Computed values

compound	symmetry	theory	result
Nb$_2$WMo	Fm$\bar{3}$m	DFT (r2SCAN)	cell volume (16 atoms) 267.9 Å³
chalcopyrite AgAlS2	I-42d	DFT (PBEsol)	unit cell volume (16 atoms) 330.8 Å³
rhombohedral BaTiO$_3$	-	DFT (PBEsol)	unit cell volume (hexagonal axes, Z = 3) 192.0 Å³
Nb$_2$InC	R3m	r2SCAN+SOC	volume of the unit cell (hexagonal axes) 189.3 Å³; number of atoms in the cell 12